Calculated properties

With r²SCAN, we obtain for Co₂Li₁₁N₇ [#1] a decomposition energy (negative if stable) of 58 meV per atom. Calculations on Tl₃SbS₃ [#160] with r2SCAN+rVV10 yield a decomposition energy (negative if stable) of -8 meV per atom. Calculations on Cr₂OSe₂ [#139] with r2SCAN+rVV10 yield a decomposition energy (negative if stable) of 117 meV per atom. Calculations on AgSbO₃ [#12] with r²SCAN yield a decomposition energy (negative if stable) of 13 meV per atom. Calculations on Rh₃Ru₄Zr₄As₆ [#139] with GGA-PBE yield a decomposition energy (negative if stable) of 66 meV per atom. Calculations on Rb2MgPdF6 [I4/mmm] with r2SCAN+rVV10 yield a decomposition energy (negative if stable) of 61 meV per atom. Calculations on TlNaS [#11] with r2SCAN+rVV10 yield a decomposition energy (negative if stable) of 15 meV per atom. Calculations on Hg2Sb4O5Br4 [C2] with r²SCAN yield a decomposition energy (negative if stable) of 22 meV per atom. Calculations on Li₆SiAs [#123] with r2SCAN+rVV10 yield a decomposition energy (negative if stable) of 56 meV per atom and a DOS(EF) of 0.19 per eV per atom. With vdW-DF-cx, we obtain for PtLiCsSe₃ [#11] a decomposition energy (negative if stable) of 48 meV per atom. Calculations on Al₅NiLi [#123] with r²SCAN yield a decomposition energy (negative if stable) of 10 meV per atom and a DOS(EF) of 0.29 per eV per atom. With r²SCAN, we obtain for SnPO₃F [#1] a decomposition energy (negative if stable) of 27 meV per atom. With r²SCAN, we obtain for CrCuSrF₇ [#15] a decomposition energy (negative if stable) of 40 meV per atom. Calculations on Cd₂Rh₂U [#139] with r²SCAN yield a decomposition energy (negative if stable) of 70 meV per atom and a DOS(EF) of 0.56 per eV per atom. Calculations on AuAgI₂ [#5] with r²SCAN yield a decomposition energy (negative if stable) of 31 meV per atom. With r²SCAN, we obtain for CuFeVS4 [P-42c] a decomposition energy (negative if stable) of 77 meV per atom. Calculations on BePdS2 [P-4m2] with r²SCAN yield a decomposition energy (negative if stable) of 16 meV per atom and a crystal binding energy relative to isolated atoms of 4.28 eV per atom. Calculations on Ta3Ni4Ir3Pt2 [P-1] with r²SCAN yield a decomposition energy (negative if stable) of 23 meV per atom. Calculations on AlKO₂ [#19] with r²SCAN yield a decomposition energy (negative if stable) of -147 meV per atom. Calculations on CuTe [#164] with r2SCAN+rVV10 yield a decomposition energy (negative if stable) of 8 meV per atom and a DOS(EF) of 0.52 per eV per atom. With r2SCAN+rVV10, we obtain for Cs2CdI4 [Cmc21] a decomposition energy (negative if stable) of 67 meV per atom. With r2SCAN+U, we obtain for MnNaO₂ [#141] a decomposition energy (negative if stable) of 34 meV per atom. Calculations on HgCs₂Cl₄ [#139] with r2SCAN+rVV10 yield a decomposition energy (negative if stable) of -1 meV per atom. With r²SCAN, we obtain for ZnCuPd [#65] a decomposition energy (negative if stable) of 47 meV per atom and a DOS(EF) of 0.25 per eV per atom. Calculations on orthorhombic CuSrO₂ with vdW-DF-cx yield a decomposition energy (negative if stable) of 18 meV per atom and a DOS(EF) of 0.17 per eV per atom. Calculations on K3RhO3 [P-1] with r²SCAN yield a decomposition energy (negative if stable) of -5 meV per atom. Calculations on Al₂Ru [#70] with r²SCAN yield a decomposition energy (negative if stable) of -82 meV per atom. With r2SCAN+rVV10, we obtain for YIrSn [P-62m] a decomposition energy (negative if stable) of -78 meV per atom and a DOS(EF) of 0.64 per eV per atom. With r2SCAN+rVV10, we obtain for Na2MgGeS4 [Pc] a decomposition energy (negative if stable) of 28 meV per atom. With r²SCAN, we obtain for CdCuAcSe₃ [#63] a decomposition energy (negative if stable) of 60 meV per atom. Calculations on BeWB [#187] with r²SCAN yield a decomposition energy (negative if stable) of 59 meV per atom and a DOS(EF) of 0.25 per eV per atom. Calculations on ZnBePt [#129] with r²SCAN yield a decomposition energy (negative if stable) of 84 meV per atom.